DFT results

LaRuGe3 (I4mm)
functional: r²SCAN
imaginary dielectric function ε_2 (interband only) at 3 eV: 14
imaginary dielectric function ε_2 (interband only) at 5 eV: 11

CuMoO4-III (P-1), at 600 K
functional: r²SCAN
κ_L: 3.2 W m⁻¹ K⁻¹
κ_L (isotopically pure): 3.2 W m⁻¹ K⁻¹
lattice thermal conductivity at a grain size of 100 nm: 2.7 W m⁻¹ K⁻¹
lattice thermal diffusivity (D_lat): 0.93 mm²/s
volumetric specific heat at constant volume: 3.41 MJ/(m³ K)
heat-capacity-weighted phonon–phonon linewidth in per cent of frequency: 4.8

(010)-oriented Nb2VC2 surface (No. 12)
functional: r²SCAN
work function: 4.1 eV

ordered AgGa0.5Al0.5Te2 (No. 82)
functional: r2SCAN+rVV10
compression modulus: 50 GPa